First-principles data

Within r2SCAN with spin–orbit coupling, holes in Ba2SiS4 (Pnma) is found to have a peak thermoelectric power factor per relaxation time at 300 K of 22 ×10¹⁰ W/(m K² s), a peak thermoelectric power factor per relaxation time at 600 K of 37 ×10¹⁰ W/(m K² s) and a peak thermoelectric power factor per relaxation time at 900 K of 41 ×10¹⁰ W/(m K² s).
Hole transport in costibite (CoSbS) was studied in r2SCAN with spin–orbit coupling (remark: The undoped crystal's own electrons and holes change the coefficient by 10 μV/K or more up to 10²⁰ per cm³ at 300 K, up to 10²⁰ at 600 K and up to 10²⁰ at 900 K, and the second set's often at heavier doping and lower temperature too. Those values, of which some even have their sign reversed, hang on the overlap, and on giving electrons and holes the same relaxation time. r2SCAN can close a real gap. HSE06 gives these bands a gap of 0.58 eV), where its peak thermoelectric power factor per relaxation time at 300 K equals 4.8 ×10¹⁰ W/(m K² s), its peak thermoelectric power factor per relaxation time at 600 K equals 11 ×10¹⁰ W/(m K² s) and its peak thermoelectric power factor per relaxation time at 900 K equals 17 ×10¹⁰ W/(m K² s).
Within r2SCAN with spin–orbit coupling, electrons in Ag2GaAlO4 (P-3m1) is found to have a peak thermoelectric power factor per relaxation time at 300 K of 3.0 ×10¹⁰ W/(m K² s), a peak thermoelectric power factor per relaxation time at 600 K of 8.4 ×10¹⁰ W/(m K² s) and a peak thermoelectric power factor per relaxation time at 900 K of 14 ×10¹⁰ W/(m K² s).
Within r2SCAN with spin–orbit coupling, hole transport in LiInSi2O6 pyroxene (remark: The holes are so heavy that they may hop rather than move in bands, which the calculation assumes) is found to have a peak thermoelectric power factor per relaxation time at 300 K of 11 ×10¹⁰ W/(m K² s), a peak thermoelectric power factor per relaxation time at 600 K of 16 ×10¹⁰ W/(m K² s) and a peak thermoelectric power factor per relaxation time at 900 K of 18 ×10¹⁰ W/(m K² s).
Holes in HfMo2O8 (P-3m1) was studied in HSE06 with spin–orbit coupling, where its peak thermoelectric power factor per relaxation time at 300 K equals 22 ×10¹⁰ W/(m K² s), its peak thermoelectric power factor per relaxation time at 600 K equals 30 ×10¹⁰ W/(m K² s) and its peak thermoelectric power factor per relaxation time at 900 K equals 33 ×10¹⁰ W/(m K² s).
Within r2SCAN with spin–orbit coupling, hole transport in Sr2BiSbO6 (No. 12) is found to have a peak thermoelectric power factor per relaxation time at 300 K of 15 ×10¹⁰ W/(m K² s), a peak thermoelectric power factor per relaxation time at 600 K of 31 ×10¹⁰ W/(m K² s) and a peak thermoelectric power factor per relaxation time at 900 K of 42 ×10¹⁰ W/(m K² s).
Electrons in the conduction band of BaCu2P4 (No. 70) was studied in HSE06 with spin–orbit coupling, where its peak thermoelectric power factor per relaxation time at 300 K equals 3.9 ×10¹⁰ W/(m K² s), its peak thermoelectric power factor per relaxation time at 600 K equals 12 ×10¹⁰ W/(m K² s) and its peak thermoelectric power factor per relaxation time at 900 K equals 21 ×10¹⁰ W/(m K² s).
Within HSE06 with spin–orbit coupling, electrons in the conduction band of MgGaAlSe4 (No. 82) is found to have a largest ratio of power factor to scattering time at 300 K with a thermopower of at least 100 μV/K in magnitude of 1.9 ×10¹⁰ W/(m K² s) and a largest ratio of power factor to scattering time at 600 K with a thermopower of at least 100 μV/K in magnitude of 24 ×10¹⁰ W/(m K² s).
Electrons in the conduction band of LuAl3C3 (No. 194) was studied in r2SCAN with spin–orbit coupling (remark: The undoped crystal's own electrons and holes change the coefficient by 10 μV/K or more up to 10¹⁹ per cm³ at 600 K and up to 10¹⁹ at 900 K, and the second set's often at heavier doping and lower temperature too. Those values hang on the gap, and on giving electrons and holes the same relaxation time. r2SCAN usually makes a gap too narrow. HSE06 gives these bands a gap of 0.70 eV), where its peak thermoelectric power factor per relaxation time at 300 K equals 11 ×10¹⁰ W/(m K² s), its peak thermoelectric power factor per relaxation time at 600 K equals 30 ×10¹⁰ W/(m K² s) and its peak thermoelectric power factor per relaxation time at 900 K equals 56 ×10¹⁰ W/(m K² s).
Within HSE06 with spin–orbit coupling, hole transport in GeNb2O6 (No. 9) is found to have a peak thermoelectric power factor per relaxation time at 300 K of 7.6 ×10¹⁰ W/(m K² s), a peak thermoelectric power factor per relaxation time at 600 K of 14 ×10¹⁰ W/(m K² s) and a peak thermoelectric power factor per relaxation time at 900 K of 16 ×10¹⁰ W/(m K² s).
Within r2SCAN with spin–orbit coupling, hole transport in Sr6BiAl(BO3)6 (No. 148) is found to have a peak thermoelectric power factor per relaxation time at 300 K of 9.2 ×10¹⁰ W/(m K² s), a peak thermoelectric power factor per relaxation time at 600 K of 9.0 ×10¹⁰ W/(m K² s) and a peak thermoelectric power factor per relaxation time at 900 K of 7.3 ×10¹⁰ W/(m K² s).
Within HSE06 with spin–orbit coupling, electrons in Sr(BF4)2 (P-3m1) is found to have a peak thermoelectric power factor per relaxation time at 300 K of 3.5 ×10¹⁰ W/(m K² s), a peak thermoelectric power factor per relaxation time at 600 K of 9.6 ×10¹⁰ W/(m K² s) and a peak thermoelectric power factor per relaxation time at 900 K of 17 ×10¹⁰ W/(m K² s).
Within HSE06 with spin–orbit coupling, electrons in the conduction band of CuGeSiP3 (No. 8) is found to have a largest ratio of power factor to scattering time at 300 K with a thermopower of at least 100 μV/K in magnitude of 12 ×10¹⁰ W/(m K² s) and a largest ratio of power factor to scattering time at 600 K with a thermopower of at least 100 μV/K in magnitude of 39 ×10¹⁰ W/(m K² s).
Within HSE06 with spin–orbit coupling, electrons in the conduction band of cooperite (PtS) is found to have a largest ratio of power factor to scattering time at 300 K with a thermopower of at least 100 μV/K in magnitude of 11 ×10¹⁰ W/(m K² s).
Within r2SCAN with spin–orbit coupling, hole transport in Sr4BiNTe (No. 107) (remark: The undoped crystal's own electrons and holes change the coefficient by 10 μV/K or more up to 10¹⁸ per cm³ at 900 K, and the second set's often at heavier doping and lower temperature too. Those values hang on the gap, and on giving electrons and holes the same relaxation time. r2SCAN usually makes a gap too narrow. HSE06 gives these bands a gap of 0.94 eV) is found to have a largest ratio of power factor to scattering time at 300 K with a thermopower of at least 100 μV/K in magnitude of 3.4 ×10¹⁰ W/(m K² s) and a largest ratio of power factor to scattering time at 600 K with a thermopower of at least 100 μV/K in magnitude of 12 ×10¹⁰ W/(m K² s).
Within r2SCAN with spin–orbit coupling, hole transport in rock-salt KBr (No. 225) is found to have a peak thermoelectric power factor per relaxation time at 300 K of 10 ×10¹⁰ W/(m K² s), a peak thermoelectric power factor per relaxation time at 600 K of 25 ×10¹⁰ W/(m K² s) and a peak thermoelectric power factor per relaxation time at 900 K of 32 ×10¹⁰ W/(m K² s).
Within r2SCAN with spin–orbit coupling, electrons in the conduction band of As2Se3 (No. 12) (remark: The undoped crystal's own electrons and holes change the coefficient by 10 μV/K or more up to 10¹⁹ per cm³ at 900 K, and the second set's often at heavier doping and lower temperature too. Those values hang on the gap, and on giving electrons and holes the same relaxation time. r2SCAN usually makes a gap too narrow. HSE06 gives these bands a gap of 1.03 eV) is found to have a largest ratio of power factor to scattering time at 600 K with a thermopower of at least 100 μV/K in magnitude of 25 ×10¹⁰ W/(m K² s).
Within HSE, holes in Cs2NaSmCl6 (Fm-3m) is found to have a peak thermoelectric power factor per relaxation time at 300 K of 28 ×10¹⁰ W/(m K² s), a peak thermoelectric power factor per relaxation time at 600 K of 43 ×10¹⁰ W/(m K² s) and a peak thermoelectric power factor per relaxation time at 900 K of 51 ×10¹⁰ W/(m K² s).
Within r2SCAN with spin–orbit coupling, electrons in the conduction band of La2Ru3Ge5 (No. 72) (remark: The undoped crystal's own electrons and holes change the coefficient by 10 μV/K or more up to 10²¹ per cm³ at 300 K, up to 10²¹ at 600 K and up to 10²¹ at 900 K, and the second set's often at heavier doping and lower temperature too. Those values, of which some even have their sign reversed, hang on the overlap, and on giving electrons and holes the same relaxation time. HSE06 gives these bands no gap) is found to have a peak thermoelectric power factor per relaxation time at 300 K of 6.8 ×10¹⁰ W/(m K² s), a peak thermoelectric power factor per relaxation time at 600 K of 3.2 ×10¹⁰ W/(m K² s) and a peak thermoelectric power factor per relaxation time at 900 K of 0.75 ×10¹⁰ W/(m K² s).
Electrons in the conduction band of Cs4Sb2O5 (No. 8) was studied in HSE06 with spin–orbit coupling, where its peak thermoelectric power factor per relaxation time at 300 K equals 14 ×10¹⁰ W/(m K² s), its peak thermoelectric power factor per relaxation time at 600 K equals 31 ×10¹⁰ W/(m K² s) and its peak thermoelectric power factor per relaxation time at 900 K equals 40 ×10¹⁰ W/(m K² s).
Electrons in the conduction band of TaSb2 (No. 12) was studied in HSE06 with spin–orbit coupling, where its peak thermoelectric power factor per relaxation time at 300 K equals 6.7 ×10¹⁰ W/(m K² s), its peak thermoelectric power factor per relaxation time at 600 K equals 19 ×10¹⁰ W/(m K² s) and its peak thermoelectric power factor per relaxation time at 900 K equals 27 ×10¹⁰ W/(m K² s).
Hole transport in Sr2La2MgTi3O12 (No. 1) was studied in HSE06 with spin–orbit coupling, where its peak thermoelectric power factor per relaxation time at 300 K equals 8.7 ×10¹⁰ W/(m K² s), its peak thermoelectric power factor per relaxation time at 600 K equals 24 ×10¹⁰ W/(m K² s) and its peak thermoelectric power factor per relaxation time at 900 K equals 31 ×10¹⁰ W/(m K² s).
Electrons in the conduction band of ErHCl (No. 166) was studied in r2SCAN with spin–orbit coupling (remark: The undoped crystal's own electrons and holes change the coefficient by 10 μV/K or more up to 10²¹ per cm³ at 300 K, up to 10²¹ at 600 K and up to 10²¹ at 900 K, and the second set's often at heavier doping and lower temperature too. Those values hang on the overlap, and on giving electrons and holes the same relaxation time. r2SCAN can close a real gap. In the DFT code and without spin-orbit coupling, HSE06 gives these bands no gap), where its peak thermoelectric power factor per relaxation time at 300 K equals 3.4 ×10¹⁰ W/(m K² s), its peak thermoelectric power factor per relaxation time at 600 K equals 9.7 ×10¹⁰ W/(m K² s) and its peak thermoelectric power factor per relaxation time at 900 K equals 15 ×10¹⁰ W/(m K² s).
Within r2SCAN with spin–orbit coupling, hole transport in BaMg(CO3)2 (No. 166) is found to have a peak thermoelectric power factor per relaxation time at 300 K of 8.1 ×10¹⁰ W/(m K² s), a peak thermoelectric power factor per relaxation time at 600 K of 20 ×10¹⁰ W/(m K² s) and a peak thermoelectric power factor per relaxation time at 900 K of 33 ×10¹⁰ W/(m K² s).
Within r2SCAN with spin–orbit coupling, holes in HgCd4S5 (R3m) (remark: The undoped crystal's own electrons and holes change the coefficient by 10 μV/K or more up to 10¹⁸ per cm³ at 900 K, and the second set's often at heavier doping and lower temperature too. Those values hang on the gap, and on giving electrons and holes the same relaxation time. r2SCAN usually makes a gap too narrow. HSE06 gives these bands a gap of 1.54 eV) is found to have a peak thermoelectric power factor per relaxation time at 300 K of 6.0 ×10¹⁰ W/(m K² s) and a peak thermoelectric power factor per relaxation time at 600 K of 13 ×10¹⁰ W/(m K² s).
Within r2SCAN with spin–orbit coupling, holes in Ba2CaB6O12 (R-3c) is found to have a peak thermoelectric power factor per relaxation time at 300 K of 15 ×10¹⁰ W/(m K² s), a peak thermoelectric power factor per relaxation time at 600 K of 17 ×10¹⁰ W/(m K² s) and a peak thermoelectric power factor per relaxation time at 900 K of 17 ×10¹⁰ W/(m K² s).
Within HSE06 with spin–orbit coupling, electrons in the conduction band of alpha-HgI2 is found to have a largest ratio of power factor to scattering time at 600 K with a thermopower of at least 100 μV/K in magnitude of 4.9 ×10¹⁰ W/(m K² s) and a largest ratio of power factor to scattering time at 900 K with a thermopower of at least 100 μV/K in magnitude of 9.4 ×10¹⁰ W/(m K² s).
Electrons in the conduction band of skutterudite CoAs3 was studied in r2SCAN with spin–orbit coupling (remark: The undoped crystal's own electrons and holes change the coefficient by 10 μV/K or more up to 10¹⁹ per cm³ at 300 K, up to 10²⁰ at 600 K and up to 10²⁰ at 900 K, and the second set's often at heavier doping and lower temperature too. Those values, of which some even have their sign reversed, hang on the gap, and on giving electrons and holes the same relaxation time. r2SCAN usually makes a gap too narrow. HSE06 gives these bands a gap of 0.58 eV), where its peak thermoelectric power factor per relaxation time at 300 K equals 28 ×10¹⁰ W/(m K² s), its peak thermoelectric power factor per relaxation time at 600 K equals 49 ×10¹⁰ W/(m K² s) and its peak thermoelectric power factor per relaxation time at 900 K equals 71 ×10¹⁰ W/(m K² s).
Electrons in the conduction band of Ba2GaSbO (No. 11) was studied in HSE06 with spin–orbit coupling, where its largest ratio of power factor to scattering time at 300 K with a thermopower of at least 100 μV/K in magnitude equals 2.9 ×10¹⁰ W/(m K² s), its largest ratio of power factor to scattering time at 600 K with a thermopower of at least 100 μV/K in magnitude equals 8.7 ×10¹⁰ W/(m K² s) and its largest ratio of power factor to scattering time at 900 K with a thermopower of at least 100 μV/K in magnitude equals 31 ×10¹⁰ W/(m K² s).
Electrons in the conduction band of MgCdSn2As4 (No. 82) was studied in HSE06 with spin–orbit coupling, where its peak thermoelectric power factor per relaxation time at 300 K equals 0.96 ×10¹⁰ W/(m K² s), its peak thermoelectric power factor per relaxation time at 600 K equals 2.6 ×10¹⁰ W/(m K² s) and its peak thermoelectric power factor per relaxation time at 900 K equals 5.3 ×10¹⁰ W/(m K² s).
Electrons in the conduction band of BiInSe3 (No. 160) was studied in HSE06 with spin–orbit coupling, where its peak thermoelectric power factor per relaxation time at 600 K equals 19 ×10¹⁰ W/(m K² s) and its peak thermoelectric power factor per relaxation time at 900 K equals 37 ×10¹⁰ W/(m K² s).
Electrons in AgBS2 (I-42d) was studied in r2SCAN with spin–orbit coupling, where its largest ratio of power factor to scattering time at 300 K with a thermopower of at least 100 μV/K in magnitude equals 2.5 ×10¹⁰ W/(m K² s), its largest ratio of power factor to scattering time at 600 K with a thermopower of at least 100 μV/K in magnitude equals 7.2 ×10¹⁰ W/(m K² s) and its largest ratio of power factor to scattering time at 900 K with a thermopower of at least 100 μV/K in magnitude equals 24 ×10¹⁰ W/(m K² s).